Calculated properties

compound	symmetry	system	theory	remark	result
Yb₅Ni₄Ge₁₀	P4/mbm, no. 127	-	r2SCAN	-	electron occupation of the 5d subshell per ytterbium atom 2.1; mean energy of the filled ytterbium 5d states measured from the Fermi level -4.20 eV; electron occupation of the 4f subshell per ytterbium atom 13.7; mean energy of the filled ytterbium 4f states measured from the Fermi level -0.34 eV; electron occupation of the 3d subshell per nickel atom 8.8; mean energy of the filled nickel 3d states measured from the Fermi level -2.35 eV
Ag₂Ta₄O₁₁	R-3c, no. 167	nickel at the tantalum position (Ni_Ta), 6b position, fractional coordinates 0, 0, 0	r2SCAN with HSE06 band edges	-	zero-phonon energy for electron capture at a centre of charge -2 2.60 eV; reorganization energy for electron capture by the q = -2 defect 0.95 eV; mean phonon energy ħω for electron capture at q = -2 76 meV; Huang–Rhys factor S (lower bound, electron capture, q = -2) 12.6; classical barrier for nonradiative electron capture in the -2 charge state 0.71 eV; luminescence peak if a centre of charge -2 captures an electron radiatively 1.65 eV
Na₂LiUBr₆	P2₁/c, no. 14	-	r2SCAN+U	-	calculated electronic band gap 2.58 eV
K₃Na₂PuO₆	C2/m, no. 12	-	r2SCAN	-	atomic volume 15.3 Å^3/atom
La2Mo2O7	Pnnm	neutral Mo vacancy, Mo-rich	r2SCAN+U	-	E_f 2.29 eV
Cr(NH₃)₄ICl₂	C2/m, no. 12	-	r2SCAN+U+rVV10	-	Cl-site Vzz 10.5 ×10²¹ V/m²; η of the EFG at Cl 0.12; Cl quadrupolar coupling constant CQ (absolute value) 20.8 MHz; max. NQR freq. (Cl) 10.4 MHz
CsAuC₂	P4/mmm, no. 123	-	r2SCAN	-	formation energy relative to the convex hull 314 meV atom⁻¹; atomisation energy per atom 4.72 eV per atom; density 4.94 g/cm³; formation enthalpy with spin-orbit coupling 0.116 eV per atom
Ag2Au2Bi	C2/m	-	r2SCAN	-	product of resistivity and electron mean free path along the least favourable axis 21.8 ×10⁻¹⁶ Ω m²
Y2PdGe	Amm2	-	r2SCAN	-	optical reflectivity R at 450 nm 46 %; optical reflectivity R at 550 nm 48 %; optical reflectivity R at 633 nm 48 %; optical reflectivity R at 650 nm 46 %
HfSe	P-6m2	-	r2SCAN	-	Fermi-level density of states 0.063 per eV per atom
amorphous Fe67Zr19Si14	-	-	r2SCAN	a learned potential made the glass	density 6.988 g/cm³; average coordination number 12.31; average nearest-neighbor bond length 2.694 Å; per-atom formation energy -0.094 eV per atom
SrTiAsO	P6₃mc, no. 186	-	r2SCAN	-	enthalpy of formation -2.05 eV per atom